DFT results

| formula | space group | theory | remark | formation energy [eV/atom] |
|---|---|---|---|---|
| monoclinic Ta4P4Te3Se | #5 | LDA | doubtful: it includes the strain energy of another functional's geometry | -0.54 |
| monoclinic Cs4NpCl7 | #12 | r2SCAN+rVV10 | - | -2.36 |
| monoclinic Ca2La3Rh2 | #12 | r2SCAN | - | -0.47 |
| tetragonal NaAlTe2 | #115 | HSE06 | - | -0.77 |